Calculated properties

According to r2SCAN, a dilute Cu dopant in C2HfTi2 (R-3m, #166) has a heat of solution of Cu of 0.73 eV, a heat of solution of Cu at saturation of 1.12 eV, a change of volume by one atom of Cu of 8.5 Å³ and an excess of the heat at saturation over that from the element of 0.39 eV.